Calculated properties

- Fe6In5Pb (Immm): PBEsol (remark: another spin order may be lower) total spin moment 11.12 μB per formula unit
- orthorhombic lead magnesium molybdenum oxide Pb<sub>2</sub>MgMoO<sub>6</sub> (Pmn2<sub>1</sub>, orthorhombic): r²SCAN total spin moment 0.00 μB per formula unit